crystal	space group	functional	remark	result
intermetallic FeCo₅Al₂	I4/mmm	MS-PBEl	another spin order may be lower	net moment per formula unit 9.74 μB
PbSnP2S6	P21	HSE06+D3	-	net moment 0.00 μB/formula unit
thortveitite-type manganous pyrophosphate	-	RPBE	in its own antiferromagnetic order	total spin moment per formula unit 0.00 μB
intermetallic WRuCo₄	F4̄3m	LDA (VWN)	another spin order may be lower	magnetic moment 2.43 μB/formula unit
alpha-thorium orthosilicate	-	r²SCAN	-	net magnetic moment 0.00 μB/formula unit
hafnium niobium carbide (Hf₅NbC₅)	C2/m	r²SCAN	-	magnetic moment per formula unit 0.00 μB
ReAg₂I₂Cl₄	P2₁/c	r2SCAN+rVV10	-	total magnetic moment 0.00 μB per formula unit
lithium silver aluminum selenide (LiAgAl₂Se₄)	I4̄	r2SCAN+rVV10	-	magnetic moment per formula unit 0.00 μB
manganese cobalt telluride (MnCoTe₂)	Pmma	WC	another spin order may be lower	magnetic moment 2.39 μB/formula unit
sodium iron bismuth oxide (NaFe₂BiO₆)	R3	OFR2	another spin order may be lower	magnetic moment per formula unit 7.21 μB
magnesium nickel oxide (Mg₄Ni₃O₈)	I4/mmm	r²SCAN	-	total spin moment 0.00 μB/formula unit
AgSbCl6	R-3	r2SCAN+rVV10	-	net magnetic moment 0.00 μB/formula unit